Computed values

molybdenum sulfide MoS3 [Pc, #7] | r2SCAN+rVV10 | cell volume V (Z = 12): 954.2 Å³ | volume per atom: 19.88 Å³
tungstenite (WS2) [P6_3/mmc, #194] | r2SCAN+D4 | cell volume V: 109.4 Å³ | number of atoms in the cell: 6
Nb2O5 [Pmmn] | DFT (PBEsol) | cell volume V (Z = 2): 194.6 Å³
nickel palladium fluoride NiPdF4 [Pnc2, #30] | r2SCAN+U | cell volume V (12 atoms): 147.7 Å³
Zr2Co2Cu intermetallic [Immm, #71] | r2SCAN meta-GGA | cell volume V: 152.4 Å³ | number of atoms in the cell: 10 | volume per atom: 15.24 Å³
tin germanide SnGe [F-43m, #216] | WC | cell volume V: 233.6 Å³ | number of formula units Z: 4
magnesium iron aluminum oxide MgFeAlO4 [P4_122, #91] | r2SCAN+U | cell volume V: 283.6 Å³ | number of formula units Z: 4
vanadium silicide VSi [Cmmm, #65] | DFT (PBE) | cell volume V (4 atoms): 52.05 Å³
HfVO4 [Cmmm] | MACE-MPA-0 (machine-learned potential) | cell volume V (Z = 2): 139.6 Å³
Cd2SeS [R-3m, #166] | r2SCAN+rVV10 | cell volume V (hexagonal axes): 255.4 Å³ | number of formula units Z: 3
(C6H8N4)Cl2 [C2/m, #12] | r2SCAN+rVV10 | cell volume V: 439.2 Å³ | number of atoms in the cell: 40
Ba2H3NO6 [P-62m] | SevenNet-0 (machine-learned potential) | cell volume V: 165.5 Å³ | number of formula units Z: 1
lead tin oxide PbSnO2 [P4/nmm, #129] | PET-OMAD-S+D3(BJ) (machine-learned potential) | cell volume V (Z = 2): 138.4 Å³
NbBrF8 [C2, #5] | r2SCAN+rVV10 | cell volume V (Z = 2): 321.2 Å³ | volume per atom: 16.06 Å³
BSe [P-3m1, #164] | r2SCAN+D3(BJ) | cell volume V: 65.55 Å³ | number of atoms in the cell: 4 | volume per atom: 16.39 Å³
ZrAl [R-3m] | MACE-MPA-0 (machine-learned potential) | cell volume V (hexagonal axes): 119.1 Å³ | number of atoms in the cell: 6 | volume per atom: 19.84 Å³
titanium tantalum carbide Ti4TaC4 [I4/m, #87] | DFT (PBEsol) | cell volume V: 201.3 Å³ | number of atoms in the cell: 18 | volume per atom: 11.18 Å³
calcium nitride CaN6 [Fddd, #70] | HSE06 hybrid DFT | cell volume V: 754.0 Å³ | number of formula units Z: 8
Ti2O3(C2O4) [C2/m, #12] | r2SCAN+D4 | cell volume V (Z = 2): 389.8 Å³
Ta2PtCu3 [R-3m] | HISS | cell volume V (hexagonal axes): 255.1 Å³ | number of atoms in the cell: 18 | volume per atom: 14.17 Å³
zinc copper oxide ZnCu3O4 [Pmm2, #25] | rVV10 (remark: doubtful) | cell volume V: 90.78 Å³ | number of atoms in the cell: 8
Cs2SnP2Se6 [P2_1/c, #14] | DFT (PBEsol) | cell volume V (44 atoms): 1424 Å³
potassium tin selenide K2Sn2Se5 [C2/c, #15] | PET-OMat-S (machine-learned potential) | cell volume V: 1149 Å³ | number of formula units Z: 4 | volume per atom: 31.91 Å³
Sr2Ag17 [R-3m] | r2SCAN meta-GGA | cell volume V (hexagonal axes): 1142 Å³ | number of formula units Z: 3
MgCdZn2Te4 [P-42m] | WC | cell volume V: 244.9 Å³ | number of atoms in the cell: 8 | volume per atom: 30.61 Å³
tetragonal CaC2 | r2SCAN meta-GGA | cell volume V: 96.07 Å³ | number of atoms in the cell: 6
Cd2PI [R-3m, #166] | MACE-MPA-0 (machine-learned potential) | cell volume V (hexagonal axes): 313.9 Å³ | number of formula units Z: 3
MnFe2PtB2 [Cmm2] | r2SCAN meta-GGA (remark: doubtful) | cell volume V: 249.6 Å³ | number of formula units Z: 4
AgInPoSe [I2_12_12_1, #24] | r2SCAN+rVV10 | cell volume V: 504.5 Å³ | number of formula units Z: 4 | volume per atom: 31.53 Å³
MgGe2As2S2 [R-3m] | r2SCAN+rVV10 | cell volume V (hexagonal axes): 464.5 Å³ | number of formula units Z: 3 | volume per atom: 22.12 Å³
CaZrSO6 [P312, #149] | BEEF-vdW | cell volume V (9 atoms): 112.7 Å³ | volume per atom: 12.52 Å³
MgZr [R-3m] | r2SCAN meta-GGA | cell volume V (hexagonal axes, Z = 3): 134.4 Å³